## CoPdCu₂N (cobalt palladium copper nitride) (space group P4/mmm, no. 123)
DFT (LDA) results
DOS near EF (about ±0.2 eV): 0.753 states/eV per atom
DOS spin polarization near EF: -33.74 %
largest atomic spin magnetic moment: 0.910 μ_B

## Na₂Au₂ThTe₄ (sodium gold thorium telluride) (space group C2/m, no. 12)
r2SCAN+rVV10 results
number of 5d electrons per gold atom in filled states: 9.8
occupied Au 5d band centre relative to the VBM: -4.42 eV
number of 6d electrons per thorium atom in filled states: 2.6
number of 5f electrons per thorium atom in filled states: 0.7
occupied Th 5f band centre relative to the VBM: -1.85 eV
number of 5s electrons per tellurium atom in filled states: 1.8

## C₄N₅Te₃ (space group P1̄, no. 2)
vdW-DF2 results
DOS near EF (about ±0.4 eV): 0.197 states/eV per atom

## Bi₃Se₄ (bismuth selenide) (space group R3̄m, no. 166)
r2SCAN+rVV10 results
small-sphere absorption in water over the 400–700 nm range: 6.3 μm²/μm³
small-sphere absorption in water over the 700–1350 nm range: 6.2 μm²/μm³